Al2C2Hf3Nb [P3m1, #156]
functional: optB88-vdW
remark: doubtful: it includes the strain energy of another functional's geometry
ΔH_f: -0.79 eV per atom

Ta6Cr5Mn [Immm]
functional: r2SCAN meta-GGA
ΔH_f: 0.05 eV per atom

ruthenium diselenide [Pa-3, #205]
functional: r2SCAN+D3
ΔH_f: -0.56 eV per atom
experimental value: formation enthalpy = -175.3 kJ/mol (298.15 K, weighted average of second- and third-law evaluations, selenium vapour pressure)

H6Na2O6Ru [P-3, #147]
functional: r2SCAN+rVV10
ΔH_f: -1.28 eV per atom

LaZrTaO6 [P-31c]
functional: DFT-LDA
remark: doubtful: it includes the strain energy of another functional's geometry
ΔH_f: -3.63 eV per atom

CsGa7 [R-3m, #166]
functional: r2SCAN meta-GGA
ΔH_f: -0.16 eV per atom

CuPbS3 [P21/m, #11]
functional: rev-vdW-DF2
remark: doubtful: the cell's symmetry or starting geometry may have kept it from a lower structure
ΔH_f: -0.17 eV per atom

AsTe [Fm-3m, #225]
functional: TM
ΔH_f: 0.10 eV per atom

AtLaO [P4/nmm, #129]
functional: LAK
remark: doubtful: it includes the strain energy of another functional's geometry
ΔH_f: -3.10 eV per atom

IrTi7 [Pm-3, #200]
functional: LAK
ΔH_f: -0.17 eV per atom

As3BiLa4Mg4O2 [Amm2, #38]
functional: optB86b-vdW
remark: doubtful: it includes the strain energy of another functional's geometry
ΔH_f: -1.53 eV per atom

In2P4SiSn [Fmm2, #42]
functional: r2SCAN meta-GGA
ΔH_f: -0.15 eV per atom

Cu4GaZn4 [I4/mmm, #139]
functional: r2SCAN meta-GGA
ΔH_f: -0.05 eV per atom

In2O5Si [Pbcm, #57]
functional: r2SCAN meta-GGA
ΔH_f: -2.21 eV per atom

C10H14Cl3NO5 [P21]
functional: r2SCAN+rVV10
ΔH_f: -0.38 eV per atom

CaNi6Ge4 [P-6m2]
functional: r2SCAN meta-GGA
ΔH_f: -0.40 eV per atom

Ge2HfTaW2 [P4mm, #99]
functional: DFT-LDA
ΔH_f: -0.21 eV per atom

Ga3MnRu4 [I4/mmm, #139]
functional: r2SCAN meta-GGA
ΔH_f: -0.34 eV per atom

BiCa2O6Sb [R-3, #148]
functional: mBEEF
ΔH_f: -2.25 eV per atom

AlHf8 [I4/mmm, #139]
functional: r2SCAN meta-GGA
ΔH_f: -0.07 eV per atom

Cs2(OH)At [P21/m]
functional: r2SCAN+rVV10
ΔH_f: -1.50 eV per atom

AlCrF5 [Immm]
functional: r2SCAN+U
ΔH_f: -3.35 eV per atom

CuFe3Zr8 [C222, #21]
functional: r2SCAN meta-GGA
ΔH_f: -0.01 eV per atom

Mg3N2OZn [P4/mmm, #123]
functional: RPA@r2SCAN
ΔH_f: -1.26 eV per atom

diindium pentatelluride(I)
functional: r2SCAN+rVV10
ΔH_f: -0.31 eV per atom
experimental value: In2Te5 (phase not stated): formation enthalpy = -175.3 kJ/mol (298.15 K)

C2Hf3In2Zr [P3m1, #156]
functional: HSE06 hybrid DFT
remark: doubtful: it includes the strain energy of another functional's geometry
ΔH_f: -0.84 eV per atom

BaCuGe2 [R-3m, #166]
functional: r2SCAN meta-GGA
ΔH_f: -0.37 eV per atom

C4HfNbTi2 [P4mm, #99]
functional: r2SCAN+SOC
ΔH_f: -0.97 eV per atom

AmFeI6 [C2/m, #12]
functional: r2SCAN+U+rVV10
ΔH_f: -0.75 eV per atom

Ba4Nb2O9 [P-3m1, #164]
functional: r2SCAN meta-GGA
ΔH_f: -3.12 eV per atom

K7NbO24S6 [R-3, #148]
functional: r2SCAN meta-GGA
ΔH_f: -1.97 eV per atom

Ag4AlCa5 [P4/mmm, #123]
functional: PET-OMAD-S (machine-learned potential)
ΔH_f: -0.27 eV per atom